Rb3InOS2 (space group C2/m) | r2SCAN+rVV10 | magnitude of CQ(O): 3.28 MHz | highest-frequency O NQR line: 0.868 MHz | Vzz(S): 10.5 ×10²¹ V/m² | η of the EFG at S: 0.23 | magnitude of CQ(S): 17.7 MHz | highest-frequency S NQR line: 8.90 MHz
Ag2BeSnSe4 (space group I-4) | r2SCAN+SOC | r2SCAN band gap with spin-orbit coupling: 0.85 eV
C12H15NOS (space group P-1) | r2SCAN+rVV10 | m*h (7° off [111]): 3.0 m_e | m*h (13° off [10−1]): 16 m_e | m*h (11° off [1−10]): 44 m_e
KAgZn3O4 (space group Cm) | HSE | calculated smallest direct gap: 1.808 eV
ScIr2Ga (space group Fm-3m) | LDA | electronic DOS in a window of about ±0.2 eV centered on the Fermi energy: 0.097 states/eV per atom | Voigt–Reuss–Hill shear modulus: 104.0 GPa | Hill-averaged Young's modulus: 271.4 GPa | elastic tensor component C11: 333.4 GPa | elastic tensor component C12: 180.1 GPa | elastic tensor component C44: 127.7 GPa
Ca3ZnAl3Ge2 (space group P-62m), neutral Al(Ge), pure-element reservoirs, 27-atom supercell | GGA-PBEsol | E_form: 1.12 eV
DyCo2Ge2 (space group I4/mmm) | r²SCAN | centroid of the Dy-projected phonon DOS: 96 cm^-1 | centroid of the Co-projected phonon DOS: 211 cm^-1 | centroid of the Ge-projected phonon DOS: 199 cm^-1
Ba2Y2O5 (space group C2/m), at 600 kelvin | r²SCAN | cutoff frequency for 50% of the phonon heat transport in 100 nm grains: 64 cm^-1 | cutoff frequency for 90% of the phonon heat transport in 100 nm grains: 266 cm^-1
MgBeSn2P4 (space group I-4), Li on Mg's site, in the growth that favours it most | r2SCAN with HSE06 band edges | defect formation energy at mid-gap: 0.67 eV
CeCuH4 (space group Ama2) | r²SCAN | mean atomic volume: 9.8 Å3/atom
K3Bi3TeS2Se3 (space group Cm) | GGA-PBEsol (remark: doubtful: two programs disagree under PBEsol) | direction-averaged hole mass mh (harmonic mean): 0.828 m_e
Sr3PaV2O9 (space group P1) | HSE | calculated minimum direct band gap: 1.87 eV | calculated E_gap with SO coupling: 1.83 eV